First-principles data

At the r2SCAN+rVV10 level, BiGeTe<sub>3</sub> [R3m, No. 160] shows a rigidity modulus of 5 GPa and an elastic modulus of 14 GPa.
At the r²SCAN level, MnFeSe<sub>2</sub> [I-42d, No. 122] shows a rigidity modulus of 16 GPa and an elastic modulus of 44 GPa.
At the r²SCAN level, Fe3AlC [R-3m] shows a rigidity modulus of 82 GPa.
According to r²SCAN, Nb<sub>3</sub>V<sub>3</sub>Sb<sub>2</sub> [Pmm2, No. 25] has a rigidity modulus of 82.3 GPa, an elastic modulus of 214 GPa, a Poisson's ratio (μ) of 0.30, a ρ<sub>calc</sub> of 8.37 g/cm³, an incompressibility K of 179 GPa and a universal elastic anisotropy (A<sub>U</sub>) of 0.46.
According to r²SCAN, Sr3Cd11 [Immm] has a rigidity modulus of 18 GPa and an elastic modulus of 48 GPa.
According to r2SCAN+rVV10, Fr<sub>2</sub>KSb [F-43m, No. 216] has a rigidity modulus of 6 GPa and an elastic modulus of 16 GPa.
At the r²SCAN level, Rb<sub>2</sub>ZnSi<sub>2</sub>O<sub>6</sub> [C222<sub>1</sub>, No. 20] shows a rigidity modulus of 34.5 GPa, an elastic modulus of 86.5 GPa, a Poisson's ratio (μ) of 0.25, a ρ<sub>calc</sub> of 3.89 g/cm³, an incompressibility K of 54.5 GPa and a universal elastic anisotropy (A<sub>U</sub>) of 0.73.
At the r²SCAN level, half-Heusler TaPtGa shows a rigidity modulus of 78.7 GPa, an elastic modulus of 208 GPa, a Poisson's ratio (μ) of 0.32, a ρ<sub>calc</sub> of 13.6 g/cm³, an incompressibility K of 194 GPa and a universal elastic anisotropy (A<sub>U</sub>) of 0.58.